DFT results

According to r2SCAN+rVV10, orthorhombic Sr2PdO3 (Immm, #71) has a formation energy per atom of -2.34 eV atom⁻¹. At the LDA level, hexagonal Ti2GaO (P63/mmc, #194) (remark: doubtful: it includes the strain energy of another functional's geometry) shows a formation energy per atom of -1.74 eV atom⁻¹. According to r2SCAN+U, monoclinic Fe3OF5 (Pm, #6) has a formation energy per atom of -2.37 eV atom⁻¹. At the SCAN level, tetragonal scheelite bismuth vanadium tetraoxide (I41/a, #88) shows a formation energy per atom of -2.07 eV atom⁻¹. According to r²SCAN, trigonal PdPt2F9 (P321, #150) (remark: doubtful: it includes the strain energy of another functional's geometry) has a formation energy per atom of -1.34 eV atom⁻¹. According to r²SCAN, orthorhombic TaNiB2 (Pnma, #62) has a formation energy per atom of -0.67 eV atom⁻¹. According to HSE06+D3, cubic cadmium(II) telluride (F-43m, #216) has a formation energy per atom of -0.47 eV atom⁻¹. When it is measured, the formation enthalpy is -100.7 kJ/mol (298.15 K, calorimetry). According to r²SCAN, monoclinic NaLaBiScO6 (Pc, #7) has a formation energy per atom of -2.54 eV atom⁻¹. At the r²SCAN level, hexagonal Ba2Ca3InAl5 (P-6m2, #187) shows a formation energy per atom of -0.37 eV atom⁻¹. At the PBE+D3 level, monoclinic Bi4O3(BO3)2 (P21/c, #14) shows a formation energy per atom of -1.71 eV atom⁻¹. According to r²SCAN, cubic In2SnS4 (Fd-3m, #227) has a formation energy per atom of -0.58 eV atom⁻¹. According to r2SCAN+U, cubic CuMnFe4O8 (F-43m, #216) has a formation energy per atom of -1.58 eV atom⁻¹. According to LDA, half-Heusler ZrCoAs has a formation energy per atom of -1.01 eV atom⁻¹. At the r²SCAN level, cubic MgRuRhSi (F-43m, #216) shows a formation energy per atom of -0.63 eV atom⁻¹. According to r²SCAN, Ge2N3H (Cmc21) has a formation energy per atom of -0.21 eV atom⁻¹. At the PBEsol level, hexagonal Pb6Se5S (P-62m, #189) shows a formation energy per atom of -0.49 eV atom⁻¹.